| Formula | Space group | Functional | Remark | Result |
|---|---|---|---|---|
| MgFeP2O7 | P-1 | r2SCAN+U | - | energy above hull 0.0 meV/atom; density 3.48 g/cm³ |
| Cs₂MgCdAg₂S₄ | C222 | AM05 | doubtful | hole mass (harmonic mean over directions) 1.054 m_e |